Computed values

## CoO<sub>8</sub>S<sub>2</sub>Tl [C2/m]
r2SCAN+U results
hole mass (at 16° from [10−1]): 1.9 m_e
hole mass (along b): 4.4 m_e
hole mass (at 16° from [101]): 9.4 m_e

## Li<sub>2</sub>MnS<sub>6</sub>Ti<sub>2</sub> [C2/m]
DFT-r2SCAN results
hole mass (along b): 0.31 m_e
hole mass (at 2° from a): 0.81 m_e
hole mass (at 2° from the normal to the ab plane): 11 m_e

## CaO<sub>12</sub>Pd<sub>2</sub>Sr<sub>7</sub> [R32]
DFT-r2SCAN results
hole mass (in the ab plane): 2.3 m_e
hole mass (along c): 1.7 m_e

## Y3ScS6 [P21/m]
DFT-r2SCAN results
hole mass (at 5° from [10−1]): 0.35 m_e
hole mass (along b): 1.6 m_e
hole mass (at 7° from [101]): 2.4 m_e

## Ag<sub>2</sub>AuPSe<sub>4</sub> [I-4]
r2SCAN+rVV10 results
hole mass (in the ab plane): 0.67 m_e
hole mass (along c): 1.3 m_e

## GeO<sub>6</sub>TeTl<sub>2</sub> [R3]
r2SCAN+rVV10 results
hole mass (in the ab plane): 0.82 m_e
hole mass (along c): 0.41 m_e

## NaTl3(SeO4)2 [P-3m1]
DFT-r2SCAN results
hole mass (in the ab plane): 2.0 m_e
hole mass (along c): 1.0 m_e

## NbO2Br [Pnma]
r2SCAN+rVV10 results
hole mass (along c): 1.0 m_e
hole mass (along a): 3.5 m_e
hole mass (along b): 5.4 m_e